Calculated properties

V6Mo [R-3], (3-1-21) surface / r2SCAN / vacuum work function: 4.00 eV
(010) Mn2FeGe3 surface [Cmmm], half a layer of FeGe termination above Ge / r2SCAN / vacuum work function: 4.56 eV
(110) CdSnBi2 surface [I-42d], d_slab = 7.1 Å / r2SCAN+SOC / vacuum work function: 4.29 eV
(101) BaRuP surface [P4/nmm], d_slab = 14.9 Å / vdW-DF3-opt2 / vacuum work function: 3.39 eV
(100) YRu2Zn20 surface [Fd-3m], 2 Zn termination above 4 Zn / r2SCAN / vacuum work function: 4.03 eV
VCo4Ga3, (100)-oriented slab, approx. thickness: 8 Å, orientation: {110} (parent cubic basis), substitution: Ru for outermost Co / r2SCAN / vacuum work function: 4.79 eV
Au5Ag6Ga, (001)-oriented slab, ~12 Å thick ({110} of the parent tetragonal lattice), outermost Ag replaced by Cd / PBEsol (remark: doubtful) / vacuum work function: 4.41 eV
(10-13) Hf2Ru surface [P-3m1] / PBEsol / vacuum work function: 3.62 eV
(010) CdSnGeAsP surface [P1], Ge termination above SnP / r2SCAN / vacuum work function: 4.42 eV
(100) YGa4 surface [Imma], d_slab = 4.4 Å / PBEsol / vacuum work function: 3.81 eV
TlS [Fm-3m], (100) surface / PBEsol / vacuum work function: 4.73 eV
(10-11) Mn3V(PO4)6 surface [R3], half a layer of O termination above O and PO / r2SCAN / vacuum work function: 8.42 eV
(11-20) BaAuO2 surface [R-3m], d_slab = 6.3 Å / PBEsol / vacuum work function: 4.42 eV
(101) Zr4NiCu surface [P4/mcc], d_slab = 4.0 Å / r2SCAN / vacuum work function: 3.55 eV
Ba2CuO3 [Immm], (100) surface, 9.4 Å film / HSE06 / vacuum work function: 2.71 eV
(20-1) WN surface [Cm], N termination above N and W / r2SCAN / vacuum work function: 5.74 eV [experimental value: WN (phase not stated): work function = 5 eV]
(011) Y2Rh2In surface [Immm] / r2SCAN / vacuum work function: 3.25 eV
(100) BaAs3 surface [C2/m], As termination above 2 As / r2SCAN+rVV10 / vacuum work function: 4.13 eV
(10-10) Nb4W3Mo2 surface [P-3m1], d_slab = 15.6 Å / PBEsol / vacuum work function: 4.01 eV
(001) Hf2CoN2 surface [I4/mmm], d_slab = 17.4 Å / PBEsol / vacuum work function: 2.86 eV
(001) Ba2NbO4 surface [I4/mmm] / r2SCAN / vacuum work function: 2.26 eV
(11-21) ScRuP surface [P-62m], 2 P termination above 2 Sc / r2SCAN / vacuum work function: 4.07 eV
(01-12) KCu4As2 surface [R-3m], Cu termination above Cu and As / r2SCAN / vacuum work function: 4.73 eV
(011) BiMn(AsO4)2 surface [Imm2], Bi termination above 2 O / r2SCAN / vacuum work function: 5.79 eV
(001) Y3Cu4Ge4 surface [Immm], YGe2 termination above Y / r2SCAN / vacuum work function: 4.32 eV
(100) MgLaCuGa2 surface [I-4m2], d_slab = 4.3 Å / HSE06 / vacuum work function: 3.21 eV
(331) Sc2NiCu surface [Fm-3m], treated as non-magnetic / r2SCAN+rVV10 / vacuum work function: 3.47 eV
Ti2NbSi [P42/n], (100) surface / r2SCAN / vacuum work function: 3.86 eV
(11-20) Ti2Nb2C3N surface [R-3m], d_slab = 6.2 Å / PBEsol / vacuum work function: 3.96 eV
(021) ZrRhZn surface [Cmcm] / r2SCAN / vacuum work function: 3.39 eV
(101) V8Sn surface [I4/mmm], d_slab = 8.6 Å / LDA / vacuum work function: 3.48 eV
(010) PtNi2 surface [C2/m], d_slab = 3.7 Å / r2SCAN / vacuum work function: 5.24 eV